Computed values

At the r2SCAN+rVV10 level, SCl3AsF6 (space group #19) shows an electron effective mass of 23.00 m_0.
According to r2SCAN+rVV10, BiSr2Fr2Sb (space group #99) has an electron effective mass of 0.18 m_0.
At the DFT-r2SCAN level, Zr2Y2O7 (space group #4) shows an electron effective mass of 4.20 m_0.
At the DFT-r2SCAN level, AgCuAlF6 (space group P-31c) shows an electron effective mass of 26.00 m_0.
At the DFT-r2SCAN level, Cr2Pu5S12 (space group C2/m) shows an electron effective mass of 12.00 m_0.
At the r2SCAN+U+rVV10 level, MnO2 (space group #166) shows an electron effective mass of 1.10 m_0.
At the DFT-r2SCAN level, Al5As3Sb2 (space group I-4m2) shows an electron effective mass of 0.31 m_0.
At the TPSS level, LaYSn2Sb2O12 (space group P31m) (+2.25% biaxial strain in the (0001) plane) shows an electron effective mass of 0.49 m_0.
According to HLE16, Au2GeS3 (space group Cc) has an electron effective mass of 0.20 m_0.
According to vdW-DF, Sn2Zn2Se3Te (space group C2) (remark: doubtful: it relaxed to a cell whose proportions differ from the given one's by over 8%) has an electron effective mass of 0.31 m_0.
At the DFT-r2SCAN level, RhPdF6 (space group #148) shows an electron effective mass of 8.10 m_0.
According to DFT-r2SCAN, ZnSbTe2Cl (space group C2/m) (remark: doubtful) has an electron effective mass of 0.26 m_0.
At the DFT-r2SCAN level, TaCu2SmSr2O8 (space group #123) shows an electron effective mass of 1.00 m_0.
According to r2SCAN+D3(BJ), As2Se3 (space group #12) (at 4.5 gigapascals) has an electron effective mass of 0.20 m_0. When As2Se3 (phase not stated) at ambient pressure is measured, the electron mass is 0.36 m_e.
According to DFT-r2SCAN, double perovskite NdSr2SbO6 has an electron effective mass of 0.58 m_0.
At the r2SCAN+rVV10 level, RbAuBr2Cl (space group C2/m) shows an electron effective mass of 0.16 m_0.
At the TASK level, 3C-SiC (space group F-43m) shows an electron effective mass of 0.27 m_0. In experiments on it, the electron mass is 0.31 m_e (zincblende).
At the r2SCAN+rVV10 level, C12H11N3 (space group #4) shows an electron effective mass of 17.00 m_0.
According to r2SCAN+rVV10, Cs2LiAcCl6 (space group Fm-3m) has an electron effective mass of 0.89 m_0.
According to r2SCAN+rVV10, CoS6F2 (space group #2) has an electron effective mass of 18.00 m_0.
According to DFT-r2SCAN, Al2Ca3Na2F14 (space group #199) has an electron effective mass of 0.60 m_0.
At the DFT-r2SCAN level, AlGaMgO4 (space group #74) shows an electron effective mass of 0.36 m_0.
According to TASK, SnTiPb2O6 (space group #123) (remark: doubtful) has an electron effective mass of 0.83 m_0.
At the MS2 level, RbLi2VO4 (space group I-42m) shows an electron effective mass of 3.99 m_0.
At the r2SCAN+rVV10 level, C15H10F2N2O5 (space group #7) shows an electron effective mass of 3.30 m_0.
According to DFT-PBEsol, Lu2CaO4 (space group #227) has an electron effective mass of 0.39 m_0.
At the DFT-r2SCAN level, Sr2SeO4F2 (space group #15) shows an electron effective mass of 0.67 m_0.
At the r2SCAN+U level, FeRuO4 (space group P21/c) shows an electron effective mass of 1.90 m_0.
According to r2SCAN+D4, Sb2STe2 (space group #10) (remark: doubtful: the gap is so narrow that the bands may be inverted) has an electron effective mass of 0.19 m_0.
According to r2SCAN+U, NiMnP2O8 (space group #146) has an electron effective mass of 3.50 m_0.
At the DFT-HSE06 level, Cu2TlRbH4 (space group #216) shows an electron effective mass of 0.40 m_0.
According to r2SCAN+rVV10, SnCs3Te3 (space group #15) has an electron effective mass of 0.80 m_0.